Calculated properties

1. half-Heusler MgLiAs: DFT-r2SCAN unit cell volume 234.2 Å³, number of atoms in the cell 12
2. LiCoNi3Si3 [R3]: DFT-PBE cell volume V (hexagonal axes, Z = 3) 265.0 Å³